r2SCANh run on CaSbO2I (space group Cmcm) finished: calculated minimum direct band gap = 4.13 eV, D_calc = 5.20 g/cm³, E_compound − E_competing phases = -25 meV/atom
HSE06+D3 run on orthorhombic dicalcium silicide finished: calculated minimum direct band gap = 0.53 eV, D_calc = 2.31 g/cm³, E_compound − E_competing phases = -51 meV/atom; vs experiment: band gap = 0.9 eV (298 K, from conductivity slope or optical absorption edge, not stated which), density = 2.17 g/cm³ (PbCl2 type)
DFT (r2SCAN) run on CsK2RhO4 (space group I-42m) finished: calculated minimum direct band gap = 1.16 eV
DFT (r2SCAN) run on K5Mo4AsO16 (space group P-1) finished: calculated minimum direct band gap = 3.58 eV
r2SCAN+U run on Al4Cr2O9 (space group P-3c1) finished: calculated minimum direct band gap = 3.91 eV
r2SCAN+rVV10 run on C28H32ClCuN8S4 (space group I-4) finished: calculated minimum direct band gap = 2.76 eV
hybrid DFT (HSE06) run on RbH2PO3Se (space group Cm) finished: calculated minimum direct band gap = 5.17 eV, calculated band gap including spin-orbit coupling = 5.00 eV, calculated minimum vertical band gap in the presence of SOC = 5.05 eV
B3LYP run on matlockite-type lead bromide fluoride (remark: it relaxed far from the starting structure) finished: calculated minimum direct band gap = 4.70 eV
hybrid DFT (HSE06) run on TaFeAs (space group F-43m) finished: calculated minimum direct band gap = 2.56 eV, calculated band gap including spin-orbit coupling = 1.68 eV, calculated minimum vertical band gap in the presence of SOC = 2.53 eV
DFT (r2SCAN) run on InGa2AlS6 (space group C2/c) finished: calculated minimum direct band gap = 1.75 eV
GW (G0W0 from r2SCAN) run on IrAsSe (space group Pca21) finished: calculated minimum direct band gap = 2.46 eV, quasiparticle renormalization factor Z at the VBM = 0.79, QP renormalization factor Z_CBM = 0.79, calculated band gap including spin-orbit coupling = 1.72 eV, calculated minimum vertical band gap in the presence of SOC = 2.35 eV
hybrid DFT (HSE06) run on Zn3Ge2Te5 (space group Cm) finished: calculated minimum direct band gap = 1.32 eV, calculated band gap including spin-orbit coupling = 1.11 eV